Within HSE06, Sr₄TaVN₂O₆ [Amm2] is found to have a calculated energy band gap of 2.4 eV.
Li5PS4Cl2 [Amm2] was studied in HSE06, where its calculated energy band gap equals 3.9 eV.
ordered Hf₀.₅Zr₀.₅Au₃ [C2/m] was studied in r²SCAN, where its calculated energy band gap equals 0.0 eV.
Within r²SCAN+rVV10, ordered CuTe₀.₅S₀.₅ [P-4m2] is found to have a calculated energy band gap of 0.0 eV.